Computed values

crystal  space group  functional  result
TaW  Fd$\bar{3}$m  r2SCAN  Ta phonon band center 152 cm-1; W phonon band center 147 cm-1
Gd$_{3}$AlO  Pm$\bar{3}$m  r2SCAN  Gd phonon band center 102 cm-1; Al phonon band center 193 cm-1; O phonon band center 372 cm-1
CsPdF3  Pm-3m  r2SCAN  Cs phonon band center 78 cm-1; Pd phonon band center 165 cm-1; F phonon band center 236 cm-1
Zr$_{2}$Pt$_{2}$InSb  I$\bar{4}$2d  r2SCAN  Zr phonon band center 180 cm-1; Pt phonon band center 118 cm-1; In phonon band center 141 cm-1; Sb phonon band center 146 cm-1
Ca$_{2}$AgF$_{6}$  P$\bar{1}$  r2SCAN  Ag phonon band center 145 cm-1; Ca phonon band center 224 cm-1; F phonon band center 266 cm-1
As$_{2}$O$_{2}$Cl$_{6}$  P2$_{1}$/c  r2SCAN+rVV10  As phonon band center 263 cm-1; O phonon band center 481 cm-1; Cl phonon band center 182 cm-1
CuRhAsO$_{6}$  P$\bar{3}$1c  r2SCAN  Cu phonon band center 176 cm-1; Rh phonon band center 273 cm-1; As phonon band center 260 cm-1; O phonon band center 469 cm-1
Ni$_{5}$O$_{8}$  C2/m  r2SCAN+U  Ni phonon band center 313 cm-1; O phonon band center 507 cm-1
CuInSeS  Cc  r2SCAN  Cu phonon band center 111 cm-1; In phonon band center 122 cm-1; Se phonon band center 155 cm-1; S phonon band center 262 cm-1
MnP-type FeAs  Pnma  r2SCAN  ⟨ω$_{ph}$⟩ 201 cm-1; Debye temp. (from avg. phonon frequency) 386 K; largest phonon band gap 0 cm-1; ZPE 37.4 meV atom⁻¹; c$_{V}$(298 K) 0.351 J/g·K
BiMg2ZrO6  R3  r2SCAN  ⟨ω$_{ph}$⟩ 336 cm-1; Debye temp. (from avg. phonon frequency) 645 K; largest phonon band gap 45 cm-1; ZPE 62.5 meV atom⁻¹; c$_{V}$(298 K) 0.444 J/g·K
CrP  Pnma  r2SCAN  ⟨ω$_{ph}$⟩ 270 cm-1; Debye temp. (from avg. phonon frequency) 517 K; largest phonon band gap 0 cm-1; ZPE 50.1 meV atom⁻¹; c$_{V}$(298 K) 0.518 J/g·K
Pt2Mo-type VNi2  Immm  r2SCAN  V phonon band center 227 cm-1; Ni phonon band center 206 cm-1
Ga$_{2}$GeO$_{5}$  Pnnm  r2SCAN  Ga phonon band center 236 cm-1; Ge phonon band center 308 cm-1; O phonon band center 493 cm-1
PdCrO2  R-3m  r2SCAN+U  ⟨ω$_{ph}$⟩ 384 cm-1; Debye temp. (from avg. phonon frequency) 736 K; largest phonon band gap 28 cm-1; ZPE 71.4 meV atom⁻¹; c$_{V}$(298 K) 0.385 J/g·K
GaCrSbO$_{6}$  P4$_{2}$nm  r2SCAN+U  Ga phonon band center 225 cm-1; Cr phonon band center 338 cm-1; Sb phonon band center 232 cm-1; O phonon band center 480 cm-1